{"formula": "CuPt-ordered In0.5Ga0.5P", "xc": "DFT-r2SCAN", "large-polaron binding energy for holes [meV]": 11, "large-polaron binding energy for electrons [meV]": 6}